Calculated properties

Ho13Cr5Sb6O42 (P1)
functional: r²SCAN+U
volume of the conventional unit cell (66 atoms): 798.6 Å³

Sr2ZnF6 (P21/c)
functional: PBEsol
conventional cell volume: 255.4 Å³
number of atoms in the cell: 18

In3PSb2 (I-4m2)
functional: PBE
unit-cell volume: 393.7 Å³
number of formula units Z: 2
volume per atom: 32.81 Å³

MnIrCoGe (F-43m)
functional: HSE06
volume of the unit cell: 212.2 Å³
number of atoms in the cell: 16
volume per atom: 13.27 Å³

Fe2Si3 (P-4c2)
functional: PBEsol
unit cell volume (20 atoms): 233.1 Å³

Zn2SnS4 (I-4)
functional: LDA
unit cell volume (Z = 2): 291.2 Å³
volume per atom: 20.80 Å³

MgAgInTe3 (Cm)
functional: PET-OMat-S (machine-learned potential)
cell volume V (Z = 2): 419.4 Å³
volume per atom: 34.95 Å³

ScInTe2 (R-3m)
functional: r²SCAN+rVV10
cell volume V (hexagonal axes, Z = 3): 361.3 Å³

CaC2 (calcium dicarbide) (I4/mmm)
functional: PBEsol
volume of the unit cell (Z = 2): 92.46 Å³

TaNbP2 (Pc)
functional: SevenNet-0 (machine-learned potential)
cell volume: 128.4 Å³
number of formula units Z: 2

Al (aluminium)
functional: PBEsol
unit cell volume (4 atoms): 64.66 Å³

Ti2S3Te (R-3m)
functional: PBEsol
cell volume V (hexagonal axes): 730.9 Å³
number of atoms in the cell: 36

C14H18Au2Cl4N2 (C2/m)
functional: r²SCAN+D3(BJ)
volume of the unit cell: 880.7 Å³
number of formula units Z: 2

ZrTa2VSi2 (Cm)
functional: MACE-MPA-0 (machine-learned potential)
unit cell volume: 196.0 Å³
number of atoms in the cell: 12

CaGa2GeN4 (I-42m)
functional: r2SCAN
volume of the unit cell: 199.8 Å³
number of formula units Z: 2

Mn3Ga4 (R-3m)
functional: r2SCAN
cell volume V (hexagonal axes): 307.3 Å³
number of atoms in the cell: 21

Fe2Pt (C2/m)
functional: r2SCAN
unit cell volume: 161.0 Å³
number of atoms in the cell: 12
volume per atom: 13.42 Å³

Cd4ZnTe5 (Imm2)
functional: vdW-DF-C09
unit cell volume: 666.8 Å³
number of formula units Z: 2

hcp iridium
functional: PBEsol
cell volume: 28.22 Å³
number of atoms in the cell: 2

YCuPb (P63/mmc)
functional: rev-vdW-DF2
volume of the unit cell (Z = 2): 134.1 Å³

Ca4Ni (Pm-3m)
functional: MS2
conventional cell volume (5 atoms): 174.0 Å³
volume per atom: 34.80 Å³

rock-salt hafnium(III) nitride (Fm-3m)
functional: PBE
cell volume: 94.46 Å³
number of atoms in the cell: 8

Ta3B (Cmcm)
functional: r2SCAN
volume of the conventional unit cell: 239.5 Å³
number of formula units Z: 4

Zr4RuCu (Cmmm)
functional: HSE06
conventional cell volume (Z = 2): 229.4 Å³

EuI3O9 (P21/c)
functional: r2SCAN
volume of the unit cell: 788.5 Å³
number of atoms in the cell: 52

Ag6InGe (Fmmm)
functional: SevenNet-0 (machine-learned potential)
unit cell volume (32 atoms): 600.7 Å³
volume per atom: 18.77 Å³

CsAc(HF2)2F2 (C2/c)
functional: r2SCAN
unit-cell volume: 593.6 Å³
number of formula units Z: 4

Zn3S2Se (P3m1)
functional: r2SCAN
volume of the conventional unit cell: 247.2 Å³
number of atoms in the cell: 12

Zn5S2Se3 (Imm2)
functional: Stillinger-Weber (force field)
unit cell volume: 434.1 Å³
number of atoms in the cell: 20

Sc2InGaO6 (R3)
functional: PBEsol
cell volume V (hexagonal axes): 338.7 Å³
number of formula units Z: 3

triple perovskite barium cobalt tantalate
functional: r²SCAN+U
cell volume V: 206.1 Å³
number of atoms in the cell: 15

Li3PtBi (R3m)
functional: r2SCAN
unit cell volume (hexagonal axes, Z = 3): 257.4 Å³